compound, space group, functional, largest altermagnetic splitting between spin-up and spin-down bands [eV], mean altermagnetic spin-splitting energy ⟨ΔE⟩ [eV], energy by which the lowest altermagnetic ordering is favored over its best non-AM competitor [meV per magnetic atom]
trirutile Fe2LiF6, "P42nm, No. 102", r2SCAN+U, 0.02, 0.007, 2.6